Simulation summary

Q: What does DFT (r2SCAN) give for CuMg(SO4)2 (P21/c)?
A: The hole band mass in a direction inclined at 9° to [100] is 2.5 m₀, the effective mass of holes in the b direction is 3.2 m₀ and the hole effective mass at 9° from the c* axis is 6.8 m₀.

Q: What does DFT (r2SCAN) give for Mn3Sc4In6Al11O36 (P321)?
A: The shear modulus is 95 GPa and the Young modulus is 246 GPa.

Experimentally, HgI2 (phase not stated) has a hole mass of 1.025 m_e (in the basal plane, polaron mass, at 5 K or lower, cyclotron resonance) and a hole mass of 1.55 m_e (along c, polaron mass, at 5 K or lower, cyclotron resonance).
Task: estimate the r2SCAN+rVV10 result for α-mercuric iodide (P42/nmc, #137).
Answer: in-plane (ab) hole effective mass 0.88 m₀ and effective mass of holes in the c direction 1.1 m₀

Task: estimate the DFT (r2SCAN) result for B4PAsSb2 (R3m, #160) (+1% axial strain along [11-20] at fixed cross-section).
Answer: lowest optical-branch frequency at the BZ center (negative for an imaginary mode) 82.41 cm⁻¹

Q: What does DFT (r2SCAN) give for KB21H18 (C2, #5) (remark: signs depend on the cell's orientation)?
A: The second-harmonic generation coefficient d14 is 0.16 pm/V, the second-harmonic generation coefficient d22 is -0.05 pm/V, the second-harmonic generation coefficient d23 is -0.04 pm/V and the second-harmonic generation coefficient d16 is 0.04 pm/V.

Q: What does MACE-MPA-0 (machine-learned potential) give for AlGa5Sb6 (R3, #146)?
A: The lowest optical-branch frequency at the BZ center (negative for an imaginary mode) is 48.64 cm⁻¹.

Q: What does hybrid DFT (HSE06) give for Ga2CaTeO6 (C2/c, #15)?
A: The theoretical direct gap E_g^dir is 4.38 eV, the theoretical E_g (with SOC) is 4.33 eV and the theoretical lowest direct energy gap with spin–orbit effects is 4.35 eV.

Q: What does DFT (r2SCAN) give for AgPdCa (Imma, #74) (in the CaPdCu lattice)?
A: The electrical resistivity at 300 K is 6.5 micro-ohm cm.

Task: estimate the DFT (r2SCAN) result for a-Nd0.7Ti0.3O1.65 in contact with GaN (remark: a learned potential made the glass).
Answer: density ρ of the insulating film 5.937 g/cm³ and ion-clamped dielectric constant of the insulator 4.225

Experimentally, Na2Ti6O13 (C2/m) has a band gap of 3.5 eV (powder).
Task: estimate the PBE0 result for Na2Ti6O13 (sodium hexatitanate) (C2/m, #12) (using the r²SCAN-relaxed structure).
Answer: theoretical direct gap E_g^dir 5.41 eV

Q: What does HSE06 + SOC give for In3ScY2Te6 (C2/m, #12)?
A: The intrinsic thermopower at room temperature with a scattering rate proportional to the density of states is 73 uV/K, the intrinsic thermopower at 600 K with a scattering rate proportional to the density of states is 69 uV/K and the intrinsic thermopower at 900 K with a scattering rate proportional to the density of states is 65 uV/K.

Q: What does r2SCAN+rVV10 give for ScCa2TlBr8 (P2/m, #10)?
A: The ΔE_f is -1.90 eV atom⁻¹.